First-principles data

Within DFT-r2SCAN, Ir₂Y₂Si₂C (space group #12) is found to have a field gradient Vzz (Y) of 2.08 ×10²¹ V/m², a field gradient's asymmetry (Y) of 0.01, a field gradient Vzz (Si) of 2.77 ×10²¹ V/m², a field gradient's asymmetry (Si) of 0.29, a field gradient Vzz (C) of -3.27 ×10²¹ V/m² and a field gradient's asymmetry (C) of 0.24.
Within r2SCAN+rVV10 shifted to the HSE06 gap, PuLiBr₅ (space group #15) is found to have a refractive index at long wavelengths of 1.99, an electronic permittivity of 3.95, a refractive index at 589 nm of 2.30, a birefringence at long wavelengths of 0.106, a birefringence at 589 nm of 0.227 and an onset of direct absorption at 1 per μm of 1.97 eV.
Within DFT-r2SCAN, CaGeSeO₆ (space group #149) is found to have a strongest Raman line of 730 cm-1, a strongest Raman line percent of area of 63, a strongest Raman line efficiency of 270 ×10⁻⁹ per cm per sr, a total Raman efficiency of 420 ×10⁻⁹ per cm per sr and a mean electronic permittivity of 3.40.
Within r2SCAN+SOC, AgP₁₅ (space group #2) (remark: The undoped crystal's own electrons and holes change the coefficient by 10 μV/K or more up to 10¹⁸ per cm³ at 900 K, and the second set's often at heavier doping and lower temperature too. Those values hang on the gap, and on giving electrons and holes the same relaxation time. r2SCAN usually makes a gap too narrow. HSE06 gives these bands a gap of 1.64 eV) is found to have a undoped Seebeck coefficient (600 K) of 87 μV/K and a undoped Seebeck coefficient (900 K) of 81 μV/K.
Within DFT-r2SCAN, V2PtC (space group R-3m) is found to have an electrons per atom (filled shells, V 3d) of 3.9, a band centre from the Fermi level (filled shells, V 3d) of -2.85 eV, an electrons per atom (filled shells, Pt 5d) of 8.9, a band centre from the Fermi level (filled shells, Pt 5d) of -3.90 eV, an electrons per atom (filled shells, C 2p) of 3.3 and a band centre from the Fermi level (filled shells, C 2p) of -4.83 eV.
Ti3NiSi3 (space group C2/m) was studied in DFT-r2SCAN, where its formation energy equals -0.80 eV per atom.
In₂AuZr (space group #123) was studied in DFT-r2SCAN, where its quadrupole coupling size (In) equals 290 MHz and its highest NQR line (In) equals 48.3 MHz.
Within PBEsol+DMFT at 600 K with a fixed double counting, paramagnetic, ZnMn₂C (space group #194) (double counting: fixed, bands: pbesol, kelvin: 600) is found to have a paramagnet's gap by DMFT of 0.0 eV, a mass enhancement by DMFT of 4.73, an electronic heat capacity coefficient γ by DMFT, per formula unit of 81.7 mJ/(mol K²), a lasting local moment by DMFT of 1.81 μB and an instantaneous local moment by DMFT of 2.55 μB.
Ca2ZrPt3Ge4 (space group P-4m2) was studied in DFT-r2SCAN, where its elastic constant (C11) equals 145 GPa, its elastic constant (C12) equals 80.0 GPa, its elastic constant (C13) equals 97.1 GPa, its elastic constant (C33) equals 166 GPa, its elastic constant (C44) equals 36.5 GPa and its elastic constant (C66) equals 32.5 GPa.
Al₃Au₈Sr₃ (space group #12) was studied in DFT-r2SCAN, where its electrons per atom (filled shells, Au 5d) equals 9.7, its band centre from the Fermi level (filled shells, Au 5d) equals -4.89 eV, its electrons per atom (filled shells, Al 3p) equals 2.6 and its band centre from the Fermi level (filled shells, Al 3p) equals -3.39 eV.
Within DFT-PBEsol, zincblende SnGe (under biaxial strain of +4.5% in the (001) plane, other dimensions fixed) is found to have a resistivity times mean free path, ρλ (along c) of 134.8 10⁻¹⁶ Ω m², an energy relative to the unstrained cell of 37.61 meV/atom and a mean in-plane stress, positive in tension of 4.217 GPa.
high-pressure orthorhombic FeP₄ was studied in DFT-r2SCAN, where its field gradient Vzz (Fe) equals -3.26 ×10²¹ V/m² and its field gradient's asymmetry (Fe) equals 0.93.